Calculated properties

the RPA on the spins' coupling (on r2SCAN+U's orbitals) predicts that MnC4H2N8·6H2O (#2) (remark: too small to rank the orders) has a FM stabilisation energy in the random-phase approximation (RPA) of 0.0 meV per magnetic atom.